A substitutional Se impurity at the Sb site in half-Heusler VRuSb (at the allowed chemical potentials that minimize its formation energy) was studied in r²SCAN with HSE06 band edges (remark: further charges may be stable), where its defect formation energy at the valence band maximum (q = +1) equals 0.86 eV and its defect formation energy at the valence band maximum (q = -1) equals 3.72 eV.

Within r²SCAN with HSE06 band edges, interstitial N in tetragonal MgSnN2 (I-42d) (Δμ from equilibrium with the host's decomposition products) is found to have a defect formation energy at the valence band maximum (q = +3) of 1.75 eV, a defect formation energy at the valence band maximum (q = +2) of 1.41 eV, a defect formation energy at the valence band maximum (q = +1) of 1.99 eV, a defect formation energy at the valence band maximum (q = 0) of 3.82 eV and a defect formation energy at the valence band maximum (q = -1) of 6.48 eV.

Mn on Dy's site in Dy2OS2 (Pnma) (site 4c at 0.16 0.25 0.76, in the growth that favours it most) was studied in r²SCAN with HSE06 band edges, where its defect formation energy at the valence band maximum (q = -1) equals 2.01 eV.

A substitutional Si impurity at the P site in monoclinic Na2Ge3P3 (C2/m) (4i site, fractional coordinates 0.37, 0, 0.44, growth regime where this defect forms most readily) was studied in r²SCAN with HSE06 band edges (remark: further charges may be stable), where its defect formation energy at the valence band maximum (q = -1) equals 1.73 eV.

O on F's site in rutile MgF2 (P42/mnm) (in the growth that favours it most) was studied in r²SCAN with HSE06 band edges, where its defect formation energy at the valence band maximum (q = 0) equals 1.57 eV and its defect formation energy at the valence band maximum (q = -1) equals 6.73 eV.

Within r²SCAN+rVV10 with HSE06 band edges, Se on the Tl site in monoclinic Tl3BSe3 (P2_1/m) (Wyckoff position 4f (0.27, 0.56, 0.67), growth conditions most favorable for the defect) (remark: further charges may be stable) is found to have a defect formation energy at the valence band maximum (q = +1) of 0.90 eV and a defect formation energy at the valence band maximum (q = 0) of 2.13 eV.

Within r²SCAN+rVV10 with HSE06 band edges, a substitutional Sb impurity at the Sn site in monoclinic ordered ZnSnAs1.5P0.5 (C2) (at the allowed chemical potentials that minimize its formation energy) is found to have a defect formation energy at the valence band maximum (q = +1) of 0.43 eV, a defect formation energy at the valence band maximum (q = 0) of 1.35 eV and a defect formation energy at the valence band maximum (q = -1) of 2.63 eV.

Within r²SCAN+rVV10 with HSE06 band edges, a substitutional Cl impurity at the S site in tetragonal Ga2TeS4 (I4/m) (at the allowed chemical potentials that minimize its formation energy) (remark: further charges may be stable) is found to have a defect formation energy at the valence band maximum (q = +1) of 0.01 eV, a defect formation energy at the valence band maximum (q = 0) of 1.74 eV and a defect formation energy at the valence band maximum (q = -1) of 2.98 eV.

Within r²SCAN+rVV10 with HSE06 band edges, interstitial H in Cd3ZnSe4 (P-43m) (in the growth that favours it most) is found to have a defect formation energy at the valence band maximum (q = +1) of 0.66 eV and a defect formation energy at the valence band maximum (q = -1) of 3.71 eV.

Fe on Ge's site in zinc-blende GeSi (F-43m) (in the growth that favours it most) was studied in r²SCAN with HSE06 band edges (remark: further charges may be stable), where its defect formation energy at the valence band maximum (q = 0) equals 3.12 eV, its defect formation energy at the valence band maximum (q = -1) equals 3.60 eV, its defect formation energy at the valence band maximum (q = -2) equals 4.60 eV and its defect formation energy at the valence band maximum (q = -3) equals 6.08 eV.

Interstitial H in chalcopyrite MgSnAs2 (I-42d) (in the growth that favours it most) was studied in r²SCAN+rVV10 with HSE06 band edges, where its defect formation energy at the valence band maximum (q = +1) equals 0.79 eV and its defect formation energy at the valence band maximum (q = -1) equals 2.87 eV.

Within r²SCAN+rVV10 with HSE06 band edges, a substitutional Sr impurity at the In site in InAs (at the allowed chemical potentials that minimize its formation energy) is found to have a defect formation energy at the valence band maximum (q = +1) of 2.27 eV, a defect formation energy at the valence band maximum (q = 0) of 2.25 eV and a defect formation energy at the valence band maximum (q = -1) of 2.62 eV.

Within r²SCAN with HSE06 band edges, the H interstitial in hexagonal AgCuAl2O4 (P-6m2) (at the allowed chemical potentials that minimize its formation energy) is found to have a defect formation energy at the valence band maximum (q = 0) of 2.03 eV and a defect formation energy at the valence band maximum (q = -1) of 4.28 eV.

Within r²SCAN with HSE06 band edges, a substitutional Zr impurity at the Lu site in scheelite-type LuVO4 (at the allowed chemical potentials that minimize its formation energy) (remark: further charges may be stable) is found to have a defect formation energy at the valence band maximum (q = +1) of -2.84 eV and a defect formation energy at the valence band maximum (q = 0) of 0.49 eV.

A substitutional Al impurity at the Ge site in hexagonal Ca3Ge4 (P6_3/m) (6h site at (0.37, 0.06, 0.25), under the most favorable growth conditions for the defect) was studied in r²SCAN with HSE06 band edges, where its defect formation energy at the valence band maximum (q = +1) equals 0.73 eV, its defect formation energy at the valence band maximum (q = 0) equals 0.64 eV and its defect formation energy at the valence band maximum (q = -1) equals 1.06 eV.

Within r²SCAN+rVV10 with HSE06 band edges, interstitial Cu in zinc-blende CdTe (F-43m) (in the growth that favours it most) is found to have a defect formation energy at the valence band maximum (q = +1) of 0.23 eV, a defect formation energy at the valence band maximum (q = 0) of 1.79 eV and a defect formation energy at the valence band maximum (q = -1) of 4.16 eV.